First-principles data

Within r2SCAN, Au$_5$Zn (Cmmm, orthorhombic) is found to have an electronic density of states at the Fermi level N(E$_F$) of 0.30 per eV per atom.
InAs$_{1-x}$Sb$_x$ (x = 0.0625)/AlAs$_{1-x}$Sb$_x$ (x = 0.8125) grown on InAs(110) was studied in HSE06+SOC, where its electron barrier from InAs$_{0.9375}$Sb$_{0.0625}$ into AlAs$_{0.1875}$Sb$_{0.8125}$ equals 1.298 eV, its hole barrier from InAs$_{0.9375}$Sb$_{0.0625}$ into AlAs$_{0.1875}$Sb$_{0.8125}$ equals -0.022 eV, its theoretical band gap of InAs$_{0.9375}$Sb$_{0.0625}$ equals 0.221 eV and its theoretical band gap of AlAs$_{0.1875}$Sb$_{0.8125}$ equals 1.496 eV.
Within r2SCAN+rVV10, Ni$_2$TiTe$_3$ (P2$_1$/m, monoclinic) is found to have a magnetization M of 0.00 μB per atom.
TiGe (P4/mmm, tetragonal) was studied in rev-vdW-DF2 (remark: doubtful: the cell is unstable against strain in DFT), where its second-order elastic constant C$_{11}$ equals 187.0 GPa, its second-order elastic constant C$_{12}$ equals 63.11 GPa, its second-order elastic constant C$_{13}$ equals 85.13 GPa, its second-order elastic constant C$_{33}$ equals 200.5 GPa and its second-order elastic constant C$_{44}$ equals 23.23 GPa.
A neutral O vacancy in AgBe2AlO4 (P-3m1) was studied in HSE06, where its ΔM$_{tot}$ per vacancy equals 0.00 μB.
Within r2SCAN, rhombohedral AgTaO$_3$ (R3c, rhombohedral) is found to have an ε$_∞$ of 5.91, a refr. index of 2.43, a birefringence δ of 0.008, an electronic zero-frequency reflectivity R(0) of 0.174, an electronic part of the polarisability (α$_{el}$) of 8.98 Å³ per formula unit and a highest polar LO phonon frequency of 770 cm^-1.
FeO (C2/m) was studied in r2SCAN+U, where its C11 equals 313 GPa, its C12 equals 122 GPa, its C13 equals 142 GPa, its C22 equals 180 GPa, its C23 equals 150 GPa and its C33 equals 275 GPa.
KIF$_2$ (P6$_3$/mmc, hexagonal) (+3% biaxial strain in the (10-10) plane, other dimensions held) was studied in HSE06, where its theoretical direct band gap equals 3.048 eV, its strain energy equals 5.418 meV per atom and its average of the two in-plane principal stresses (tension taken as positive) equals 1.003 GPa.